At the r2SCAN+U level, Sr2CoRuO6 in #12 shows a largest atomic moment of 2.92 μB and a magnetisation of 0.00 T.

At the r2SCAN meta-GGA level, NaCl-type indium(II) telluride (under 6 GPa) shows a density of states within about 0.2 eV of the Fermi level of 0.413 states/eV per atom, a mean Fermi velocity of 10.79 10⁵ m/s, a Drude plasma energy (mean over directions) of 7.265 eV and a resistivity times mean free path, ρλ (mean over directions) of 11.30 10⁻¹⁶ Ω m².

According to DFT (PBEsol), HfZrTi2N4 in #123 has a volume of 11 Å³ per atom.

According to DFT (PBE), 211 MAX phase Nb2AlC (under 2 GPa) has a density of states within about 0.2 eV of the Fermi level of 0.400 states/eV per atom.

According to r2SCAN meta-GGA, SrAgSb in P63/mmc has a density of 6.14 g/cm³, an energy above competing phases of -99 meV/atom and a cohesive energy of 3.28 eV/atom.

At the GW (G0W0 from LDA) level, antifluorite Rb2Se in Fm-3m shows a computed band gap of 3.1 eV.

According to r2SCAN meta-GGA, HfNbGaC in #166 has a formation energy of -0.7 eV per atom.

According to r2SCAN+rVV10, Pb2BeO3 in #155 has an exfoliation energy of 14.2 meV/Å².